DFT (r2SCAN) gives YTaGe (P4/nmm) a cell volume V of 126.4 Å³ and a number of atoms in the cell of 6.
DFT (PBEsol) gives SiC3O8 (C2) a cell volume V of 207.2 Å³, a number of formula units Z of 2 and a volume per atom of 8.634 Å³.
DFT (PBEsol) gives Ga2Al3PN4 (R3m) a cell volume V (hexagonal axes) of 372.5 Å³, a number of formula units Z of 3 and a volume per atom of 12.42 Å³.
PET-OMat-S (machine-learned potential) predicts that Y2PdCdSn4 (P4/mmm) has a cell volume V of 190.3 Å³, a number of formula units Z of 1 and a volume per atom of 23.78 Å³.
DFT (PBE) predicts that NdIrSi3 (I4mm) has a cell volume V (Z = 2) of 179.0 Å³ and a volume per atom of 17.90 Å³.
DFT (PBEsol) gives CsNa2As (R3m) a cell volume V (hexagonal axes, 12 atoms) of 433.4 Å³ and a volume per atom of 36.12 Å³.
DFT (PBEsol) gives Hf2NbCN2 (I4mm) a cell volume V of 136.4 Å³, a number of formula units Z of 2 and a volume per atom of 11.37 Å³.
PET-OMat-S+D3(BJ) (machine-learned potential) gives LiAlI4 (P-4m2) a cell volume V of 198.4 Å³ and a number of formula units Z of 1.
r²SCAN+rVV10 gives AlCrRh4Ga2 (P4/mmm) a cell volume V of 107.0 Å³ and a number of formula units Z of 1.
DFT-LDA gives CuGaO2 (R3m) a cell volume V (hexagonal axes, 12 atoms) of 137.3 Å³.
DFT (r2SCAN) predicts that K3O4F (I4/mmm) has a cell volume V of 275.6 Å³, a number of atoms in the cell of 16 and a volume per atom of 17.22 Å³.
r²SCAN+U gives Ni2ZrO4 (P2_1/c) a cell volume V of 608.2 Å³, a number of atoms in the cell of 56 and a volume per atom of 10.86 Å³.